Computed values

| Compound | Symmetry | Case | Theory | Remark | Formation energy from the elements [eV/atom] | observed |
|---|---|---|---|---|---|---|
| Th3Pd5-type Y$_{3}$Si$_{5}$ | - | - | r²SCAN | - | -0.70 | - |
| monoclinic AlB$_{5}$O | C2/m, No. 12 | - | GGA-PBEsol | - | -0.53 | - |
| SnGeS$_{2}$Te$_{2}$ | - | atomically thin sheet | r²SCAN | doubtful: it includes the strain energy of another functional's geometry | -0.14 | - |
| tetragonal Li$_{2}$MgCdSb$_{2}$ | I$\bar{4}$2d, No. 122 | - | rev-vdW-DF2 | - | -0.49 | - |
| rhombohedral AlNbC | R3m, No. 160 | - | PET-MAD-S 1.6 (machine-learned potential) | - | -0.30 | - |
| Ba2HgWO6 | C2 | - | HSEsol | - | -2.25 | - |
| tetragonal BaPb$_{2}$BrF$_{5}$ | P4/nmm, No. 129 | - | r²SCAN | - | -2.90 | - |
| SnHfO4 | Cmmm | - | r²SCAN | - | -2.92 | - |
| tetragonal RbHgF$_{3}$ | I4/mcm, No. 140 | - | r²SCAN | - | -2.17 | - |
| orthorhombic Pt$_{2}$InSb | Pmmn, No. 59 | - | r²SCAN | - | -0.56 | - |
| double perovskite Cs$_{2}$AgAsCl$_{6}$ | Fm$\bar{3}$m, No. 225 | - | r²SCAN | - | -1.43 | - |
| KNaS | Pnma | - | r²SCAN | - | -1.30 | - |
| trigonal Ti$_{5}$Ru$_{7}$Sn$_{3}$ | P3m1, No. 156 | - | r²SCAN | - | -0.62 | - |
| monoclinic GdReO$_{4}$Cl$_{2}$ | C2/m, No. 12 | - | r²SCAN | - | -2.22 | - |
| Sc3NiC4 | Immm | - | r²SCAN | - | -0.54 | - |
| triclinic OH$_{2}$SCl$_{4}$ | P1, No. 1 | - | r2SCAN+D3 | - | -0.56 | - |
| orthorhombic TlScO$_{2}$ | Pmmn, No. 59 | - | r²SCAN | - | -2.62 | - |
| orthorhombic TiNF | Pbcm, No. 57 | - | r²SCAN | - | -2.51 | - |
| MoRuSi | F-43m | - | r²SCAN | - | -0.28 | - |
| orthorhombic Li$_{2}$ZnSiSe$_{4}$ | Pna2$_{1}$, No. 33 | - | HSEsol | - | -0.98 | - |
| tetragonal BaPt$_{2}$Al$_{2}$ | P4/nmm, No. 129 | - | r2SCAN+rVV10 | - | -0.94 | - |
| Y2Rh5Zn2 | R-3m | - | r²SCAN | - | -0.64 | - |
| tetragonal CsPt$_{2}$Ge$_{2}$ | I4/mmm, No. 139 | - | GGA-PBE | - | -0.31 | - |
| orthorhombic NbV$_{6}$Sb | Pmm2, No. 25 | - | GGA-PBE | - | -0.07 | - |
| CsAgHfS3 | Cmcm | - | r2SCAN+rVV10 | - | -1.36 | - |
| cubic NaF | Pm$\bar{3}$m, No. 221 | - | r2SCAN+D3 | - | -2.87 | NaF (rock-salt, Fm-3m): formation enthalpy -136 kcal/mol |
| cubic TiH$_{3}$ | Fm$\bar{3}$m, No. 225 | - | r²SCAN | - | -0.18 | - |
| Pb2BiCl | P63/mmc | - | r2SCAN+rVV10 | - | -0.47 | - |
| trigonal Te$_{3}$S | P3$_{1}$21, No. 152 | - | r²SCAN | - | 0.03 | - |
| GaAlN2 | R-3m | - | PET-OMAD-S (machine-learned potential) | - | -0.77 | - |
| trigonal SnSi$_{3}$ | P3m1, No. 156 | - | r2SCAN+SOC | doubtful: it includes the strain energy of another functional's geometry | 0.16 | - |
| cubic LiSrIrH$_{6}$ | F$\bar{4}$3m, No. 216 | - | DFT-LDA | - | -0.69 | - |